{"compound": "Cu2Au6Ga", "space_group": "P42/mnm", "method": "r2SCAN", "mean imaginary part of the interband dielectric function from 800 to 2500 nm": 39}